Computed values

Crystal; Symmetry; Functional; Result
magnesium niobium vanadium oxide (Mg₂Nb₂VO₈); C2/c; DFT-r2SCAN; "unit cell volume 576.7 Å³; number of atoms in the cell 52; volume per atom 11.09 Å³"
rubidium thallium oxide (RbTlO₂); R-3m; DFT-r2SCAN; "cell volume (hexagonal axes, 12 atoms) 201.8 Å³; volume per atom 16.82 Å³"
CsNa₃(NO₃)₄; R32; DFT-r2SCAN; "unit cell volume (hexagonal axes) 873.6 Å³; number of formula units Z 3; volume per atom 14.56 Å³"
cerium cobalt boride (CeCo₃B₂); P6/mmm; RPBE; "volume of the conventional unit cell 67.68 Å³; number of atoms in the cell 6"
Al4TeSeS2; P3m1; SevenNet-0+D3(BJ) (machine-learned potential); "volume of the conventional unit cell 191.9 Å³; number of atoms in the cell 8"
Ga5PSb4; Imm2; PET-MAD-S 1.6 (machine-learned potential); "unit-cell volume 539.2 Å³; number of formula units Z 2; volume per atom 26.96 Å³"
YbPtPb2; P4/mmm; DFT-PBEsol; conventional cell volume (4 atoms) 90.02 Å³
Sc₇Zr₅ intermetallic; Cm; DFT-r2SCAN; "unit-cell volume 577.7 Å³; number of formula units Z 2"
cobalt nickel silicide (CoNi₂Si₆); I4/mmm; PW91; cell volume V (Z = 2) 237.5 Å³
lithium copper titanium telluride (LiCu₃TiTe₄); P-43m; r2SCAN+rVV10; "cell volume 221.0 Å³; number of formula units Z 1"
LaTaP₂Cl₂; R-3m; DFT-r2SCAN; "unit-cell volume (hexagonal axes) 418.4 Å³; number of formula units Z 3; volume per atom 23.25 Å³"
Nb2Ag; I4/mmm; DFT-r2SCAN; "unit cell volume 106.2 Å³; number of formula units Z 2"
Nb₃As₂P; Imm2; MACE-MPA-0 (machine-learned potential); "conventional cell volume (Z = 4) 403.3 Å³; volume per atom 16.81 Å³"
Au5Li4; I4/mmm; DFT-r2SCAN; "unit cell volume (Z = 2) 293.0 Å³; volume per atom 16.28 Å³"
double perovskite strontium aluminum tantalate; -; rev-vdW-DF2; "volume of the unit cell 477.4 Å³; number of atoms in the cell 40; volume per atom 11.93 Å³"
Ga₂NAs; P3m1; DFT-PBEsol; unit cell volume (4 atoms) 66.53 Å³